Calculated properties

When monoclinic Co3Ag2Cu2 (Cm) is calculated with DFT (r2SCAN) (remark: another spin order may be lower), the net magnetic moment is 5.58 μB/formula unit.
When iron triantimonide skutterudite is calculated with DFT (r2SCAN), the net magnetic moment is 0.00 μB/formula unit.
When tetragonal RbCeSe4 (P4/nbm) is calculated with r2SCAN+rVV10, the net magnetic moment is 1.00 μB/formula unit.
We ran r2SCAN+U on α-MnMoO4-type CrVO4 (C2/m) and found that its net magnetic moment is 0.00 μB/formula unit.
When V6FeRh (Pm-3) is calculated with DFT (r2SCAN), the net magnetic moment is 0.00 μB/formula unit.
When trigonal KSrHg2Sb2 (P-3m1) is calculated with DFT (r2SCAN), the net magnetic moment is 0.00 μB/formula unit.
When triclinic Hf32O15N32 (P1) is calculated with DFT (r2SCAN), the net magnetic moment is 0.00 μB/formula unit.
When YVOSe2 (C2/m) is calculated with AM05, the net magnetic moment is 2.01 μB/formula unit.
We ran hybrid DFT (HSE06) on tetragonal Pt3PdFe4 (P4mm) (remark: another spin order may be lower) and found that its net magnetic moment is 14.53 μB/formula unit.
We ran hybrid DFT (HSE06) on Fe4Pt3Ni (Pmmm) (remark: another spin order may be lower) and found that its net magnetic moment is 15.05 μB/formula unit.
When triclinic C30H40FeN2S6 (P-1) is calculated with r2SCAN+rVV10, the net magnetic moment is 0.00 μB/formula unit.
When Zn2(BO3)(OH) (P21) is calculated with DFT (r2SCAN), the net magnetic moment is 0.00 μB/formula unit.
We ran DFT (r2SCAN) on FeCo2Si (Fm-3m) and found that its net magnetic moment is 5.98 μB/formula unit.
We ran hybrid DFT (HSE06) on rhombohedral Ni3SeO6 (R3) (remark: not the ground state) and found that its net magnetic moment is 6.0 μB/formula unit.
When rhombohedral Au3IrI6 (R-3) is calculated with r2SCAN+rVV10, the net magnetic moment is 0.00 μB/formula unit.
When hexagonal ScGaO3 (P63cm) is calculated with DFT (r2SCAN), the net magnetic moment is 0.00 μB/formula unit.
We ran r2SCAN+rVV10 on CoCd3Zn4Sn8Sb16 (I-4) and found that its net magnetic moment is 0.00 μB/formula unit.
We ran DFT (r2SCAN) on HoRh3B2 (P6/mmm) (remark: 4f moments left out) and found that its net magnetic moment is 0.00 μB/formula unit.
When monoclinic MnRhB2P2 (Pm) is calculated with DFT-PBE (remark: another spin order may be lower), the net magnetic moment is 2.06 μB/formula unit.
When triclinic Ir3Se2Br5 (P-1) is calculated with r2SCAN+D4, the net magnetic moment is 0.00 μB/formula unit.
When Ag2RuBr6 (R-3) is calculated with PBE0, the net magnetic moment is 2.00 μB/formula unit.
When tetragonal LiTeF5 (I4) is calculated with DFT (r2SCAN), the net magnetic moment is 0.00 μB/formula unit.
We ran DFT (r2SCAN) on ScRu2 (P63/mmc) and found that its net magnetic moment is 0.00 μB/formula unit.
We ran HSE06+D3 on LiHgI3 (Cmc21) and found that its net magnetic moment is 0.00 μB/formula unit.